Computed values

r²SCAN+rVV10 predicts that amorphous 63.9Ta₂O₅-27.9TiO₂-8.2SiO₂ (mol%) (remark: a learned potential made the glass) has a density of 6.757 g/cm³, a Young's modulus of 93.655 GPa, a mean coordination of the cations of 5.441, a mean bond length of 1.929 Å and a formation energy of -3.050 eV/atom. r²SCAN+rVV10 predicts that HgF (space group I4/mmm, tetragonal) has an energy above hull of 0.0 meV/atom, a cohesive energy of 2.19 eV/atom, a density of 10.26 g/cm³ and a formation energy with spin-orbit coupling of -1.361 eV/atom. In experiments on it, the density is 8.73 g/cm³ (given as specific gravity) and the formation enthalpy is -485 kJ/mol for Hg2F2 (298 K). r2SCAN gives the ScZrAu₂Ga₂(10-11) surface (space group P-6m2, hexagonal) (outermost layer half a layer of Au, subsurface Zr) a work function of 3.99 eV. r²SCAN+rVV10 predicts that Na₆AgBr₈ (space group Fm-3m, cubic) has a magnetic moment of 0.07 μB per atom. r2SCAN gives HfPtAg (space group P4/nmm, tetragonal) a unscreened plasma energy of free electrons of 4.42 eV, a least unscreened plasma energy over polarisations of 3.64 eV, a lowest plasmon of 11.60 eV, a sunlight absorbed by an opaque piece of 53 %, a daylight through a 10 nm film of 27 % and a width of hyperbolic range of 0.00 eV. r2SCAN predicts that Mg₂AsN₃ (space group Cmc2₁, orthorhombic) has a largest Pockels coefficient of 1.56 pm/V, a largest n3r of 15.4 pm/V and a largest n3r over the permittivity along the field of 1.46 pm/V. r²SCAN with HSE06's shift gives amorphous Si95Sr5 oxide (remark: a learned potential made the glass) a computed Tauc gap of 7.348 eV and a refractive index at 633 nm of 1.480. HSE06 + spin-orbit coupling gives LiSi (space group I4₁/a, tetragonal) a undoped Seebeck coefficient (300 K) of -79 μV/K, a undoped Seebeck coefficient (600 K) of -57 μV/K and a undoped Seebeck coefficient (900 K) of -37 μV/K. r²SCAN shifted to the HSE06 gap + spin-orbit coupling gives Ce₂N₂Te (space group I4/mmm, tetragonal) a computed onset above band gap of 0.07 eV, an onset of direct absorption at 10 per μm of 1.61 eV, a direct absorption at 589 nm of 25 per μm and an efficiency of an ideal solar cell 0.5 μm thick by direct absorption of 30.9 %. r2SCAN gives TiZn₂ (space group Fd-3m, cubic) a formation energy of -0.29 eV per atom. r2SCAN predicts that Er₂Cu₃In₅ (space group Cmc2₁, orthorhombic) has a volume of 20.3 Å³ per atom. PET-OMat-S (machine-learned potential) gives In₂Ga₂As₃P (space group R3m, rhombohedral) a volume of 26.4 Å³ per atom. r2SCAN predicts that the (101) surface of Al2CS (space group I-42d) (remark: may be polar) has a surface energy of 1.83 J/m². r²SCAN+rVV10 gives AlGaAs₂ (100) (P-4m2) [zincblende (110)] covered by MoB₂ (10-14) (R-3m) (remark: this method failed a lab check: work of separation) a work of separation of 1.58 J/m². HSE06+BSE predicts that KRb3Pt2H4 (space group P-4m2) (-2.4% uniaxial strain along [100]) has a binding energy of the lowest direct exciton of 1.330 eV. r2SCAN gives CuSnO(AsO₄) (space group C2/c, monoclinic) a states at the Fermi level of 0.11 per eV per atom. PBEsol gives IrSbTe (space group P2₁/c, monoclinic) a lowest optical phonon at the zone centre (negative if imaginary) of 78.25 cm⁻¹. r²SCAN with HSE06 band edges predicts that a Pt antisite on the La site in double perovskite La₂ZnPtO₆ (remark: further charges may be stable) has a zero phonon line (electron capture at charge +1) of 1.89 eV, a relaxation energy (electron capture at charge +1) of 1.20 eV, a mean phonon energy (electron capture at charge +1) of 32 meV, a lower bound on the Huang Rhys factor (electron capture at charge +1) of 37.4, a classical barrier to nonradiative capture (electron capture at charge +1) of 0.10 eV and an emission peak if radiative (electron capture at charge +1) of 0.68 eV. HSE06 gives LiCmO₂ (space group P2₁/c, monoclinic) a computed least direct gap of 4.82 eV and a computed band gap with spin-orbit coupling of 4.36 eV. r2SCAN gives the Zr₄NbTe₄(3 1 0) surface (space group I4/m, tetragonal) (outermost layer Te, subsurface Zr, Te and Zr) a work function of 3.46 eV. AM05 gives Y₆Al₃O₂ (space group I4/mmm, tetragonal) a density of states within about 0.4 eV of the Fermi level of 0.585 states/eV per atom. HSE06 gives the Pb₂CdSnTe₄(11-20) surface (space group R3m, rhombohedral) (8.9 Å slab) a surface ionization energy of 4.97 eV. r2SCAN predicts that HfVInN (space group P-3m1, trigonal) (lattice parameters set to HfTiInN values) has a density of states within about 0.2 eV of the Fermi level of 0.474 states/eV per atom. r2SCAN gives Ba₂CuZnGa₂ (space group P-6m2, hexagonal) a density of states within about 0.2 eV of the Fermi level of 0.930 states/eV per atom, a Drude plasma energy (mean over directions) of 4.092 eV, a Drude plasma energy (in the basal plane) of 4.867 eV, a resistivity times mean free path, ρλ (mean over directions) of 15.50 10⁻¹⁶ Ω m² and a resistivity times mean free path, ρλ (in the basal plane) of 11.66 10⁻¹⁶ Ω m².